Computed values

Q: What does hybrid DFT (HSE06) give for ThBe2C2 (space group P-3m1)?
A: The theoretical least direct gap is 0.87 eV.